r2SCAN shifted to the HSE06 gap gives AgMoTeO$_{6}$ (P$\bar{3}$1c) an ordinary-ray index of refraction at a wavelength of 589 nm of 3.37 and a refractive index along the c axis at 589 nm of 2.36.
r2SCAN+rVV10 shifted to the HSE06 gap gives C$_{22}$H$_{16}$N$_{2}$ (P$\bar{1}$) a refractive index at 51° from [001] at a wavelength of 589 nm of 1.57, a n (λ = 589 nm, E at 33° to a) of 1.85 and a refractive index at 589 nm in a direction 28° from the b axis of 2.52.
r2SCAN+rVV10 shifted to the HSE06 gap predicts that Na2LiPSe4 (I-4) has an ordinary-ray index of refraction at a wavelength of 589 nm of 2.38 and a refractive index along the c axis at 589 nm of 2.29.
r2SCAN+rVV10 shifted to the HSE06 gap gives Ba$_{3}$GdTiS$_{6}$ (R$\bar{3}$c) an ordinary-ray index of refraction at a wavelength of 589 nm of 2.52 and a refractive index along the c axis at 589 nm of 3.01.
r2SCAN shifted to the HSE06 gap gives Rb2BaSnO4 (I-4) an ordinary-ray index of refraction at a wavelength of 589 nm of 1.75 and a refractive index along the c axis at 589 nm of 1.72.
In the lab, BeAlSiO4(OH) (P21/c) shows a refractive index of 1.655 (euclase, single crystal, at 589 nm, single value). r2SCAN shifted to the HSE06 gap predicts that BeAlSiO4(OH) (P21/c) has a n (λ = 589 nm, E at 35° to a) of 1.62, a real part of the refractive index for E ∥ b at 589 nm of 1.63 and a refractive index at 46° from [001] at a wavelength of 589 nm of 1.64.
DFT (PBEsol) gives VCu$_{2}$Al (Fm$\bar{3}$m) (remark: doubtful: two programs disagree under PBEsol) a refractive index at 589 nm of 2.854 and an extinction coefficient at 589 nm of 2.137.
r2SCAN+rVV10 shifted to the HSE06 gap gives Sb$_{2}$O$_{2}$(SO$_{4}$) (P2$_{1}$2$_{1}$2) an a-axis refractive index at 589 nm of 1.96, a real part of the refractive index for E ∥ b at 589 nm of 1.98 and a refractive index along the c axis at 589 nm of 1.91.